First-principles data

Crystal & Symmetry & Functional & Result \\
\hline
intermetallic La$_3$RhAl & C2/m & DFT (r2SCAN) & ΔE$_{hull}$ 69 meV atom⁻¹; atomisation energy per atom 4.66 eV atom⁻¹; DOS at the Fermi level 0.77 per eV per atom; bare Sommerfeld coefficient 9.10 mJ/(mol K²); density 6.29 g/cc \\
Y$_4$CS$_2$ & Cmmm & DFT (r2SCAN) & ΔE$_{hull}$ 46 meV atom⁻¹; atomisation energy per atom 5.81 eV atom⁻¹; DOS at the Fermi level 0.41 per eV per atom; bare Sommerfeld coefficient 6.86 mJ/(mol K²); density 4.51 g/cc \\
NaGa2I8 & C2/m & r2SCAN+rVV10 & ΔE$_{hull}$ 61 meV atom⁻¹; atomisation energy per atom 2.33 eV atom⁻¹; DOS at the Fermi level 0.36 per eV per atom; bare Sommerfeld coefficient 9.3 mJ/(mol K²); density 4.46 g/cc; heat of formation with spin-orbit effects included -0.613 eV atom⁻¹ \\
Hf2Pd2Ge & P4/mbm & DFT (r2SCAN) & ΔE$_{hull}$ 247 meV atom⁻¹; atomisation energy per atom 5.54 eV atom⁻¹; DOS at the Fermi level 0.34 per eV per atom; bare Sommerfeld coefficient 4.05 mJ/(mol K²); density 11.82 g/cc; heat of formation with spin-orbit effects included -0.581 eV atom⁻¹ \\
intermetallic Ni$_4$Au$_2$Sn$_7$ & C2/m & DFT (r2SCAN) & ΔE$_{hull}$ 27 meV atom⁻¹; atomisation energy per atom 3.88 eV atom⁻¹; DOS at the Fermi level 0.34 per eV per atom; bare Sommerfeld coefficient 10.5 mJ/(mol K²); density 9.66 g/cc; heat of formation with spin-orbit effects included -0.164 eV atom⁻¹ \\
Y5In2Sn & I4/mcm & DFT (r2SCAN) & ΔE$_{hull}$ 38 meV atom⁻¹; atomisation energy per atom 4.20 eV atom⁻¹; DOS at the Fermi level 0.77 per eV per atom; bare Sommerfeld coefficient 14.48 mJ/(mol K²); density 5.70 g/cc; heat of formation with spin-orbit effects included -0.625 eV atom⁻¹ \\
Cs$_2$CmCl$_8$ & C2/m & r2SCAN+rVV10 & ΔE$_{hull}$ 122 meV atom⁻¹; atomisation energy per atom 3.26 eV atom⁻¹; DOS at the Fermi level 0.46 per eV per atom; bare Sommerfeld coefficient 1.30 ×10⁻⁴ k_B/K per atom; density 3.58 g/cc; total magnetic moment 6 μB per formula unit \\
intermetallic YNi$_4$Rh & Cmmm & DFT (r2SCAN) & ΔE$_{hull}$ 10 meV atom⁻¹; atomisation energy per atom 5.03 eV atom⁻¹; DOS at the Fermi level 0.84 per eV per atom; bare Sommerfeld coefficient 11.94 mJ/(mol K²); density 8.46 g/cc \\
HoCo5P3 & Pnma & DFT (r2SCAN) & ΔE$_{hull}$ 0.0 meV atom⁻¹; DOS at the Fermi level 0.22 per eV per atom; bare Sommerfeld coefficient 4.68 mJ/(mol K²); density 8.54 g/cc; μ$_{net}$ without 4f moments 0.00 μB per formula unit \\
BaEuAg2S2F2 & P4mm & DFT (r2SCAN) & ΔE$_{hull}$ 38 meV atom⁻¹; atomisation energy per atom 4.44 eV atom⁻¹; DOS at the Fermi level 0.24 per eV per atom; bare Sommerfeld coefficient 4.56 mJ/(mol K²); density 6.39 g/cc \\
intermetallic PtIn$_4$ & I4/mmm & DFT (r2SCAN) & ΔE$_{hull}$ 44 meV atom⁻¹; atomisation energy per atom 3.38 eV atom⁻¹; DOS at the Fermi level 0.42 per eV per atom; bare Sommerfeld coefficient 4.95 mJ/(mol K²); density 8.82 g/cc; heat of formation with spin-orbit effects included -0.321 eV atom⁻¹ \\
intermetallic TaCu$_2$Zn$_3$ & P4/mmm & DFT (r2SCAN) & ΔE$_{hull}$ 39 meV atom⁻¹; atomisation energy per atom 3.44 eV atom⁻¹; DOS at the Fermi level 0.33 per eV per atom; bare Sommerfeld coefficient 4.62 mJ/(mol K²); density 10.32 g/cc; heat of formation with spin-orbit effects included -0.084 eV atom⁻¹ \\
intermetallic La$_3$Mg$_2$Ga & Cmmm & DFT (r2SCAN) & ΔE$_{hull}$ 31 meV atom⁻¹; atomisation energy per atom 3.30 eV atom⁻¹; DOS at the Fermi level 0.99 per eV per atom; bare Sommerfeld coefficient 14.04 mJ/(mol K²); density 4.97 g/cc \\
strontium cobalt palladium germanide SrCoPdGe$_2$ & I-4m2 & DFT (r2SCAN) & ΔE$_{hull}$ 26 meV atom⁻¹; atomisation energy per atom 4.21 eV atom⁻¹; DOS at the Fermi level 0.36 per eV per atom; bare Sommerfeld coefficient 4.30 mJ/(mol K²); density 6.97 g/cc \\
intermetallic V$_{11}$Cr & Cmmm & DFT (r2SCAN) & ΔE$_{hull}$ 5 meV atom⁻¹; atomisation energy per atom 4.57 eV atom⁻¹; DOS at the Fermi level 1.34 per eV per atom; bare Sommerfeld coefficient 37.9 mJ/(mol K²); density 6.39 g/cc \\
dysprosium copper silicide Dy$_3$Cu$_4$Si$_4$ & Immm & DFT (r2SCAN) & ΔE$_{hull}$ 6 meV atom⁻¹; DOS at the Fermi level 0.20 per eV per atom; bare Sommerfeld coefficient 5.2 mJ/(mol K²); density 7.77 g/cc \\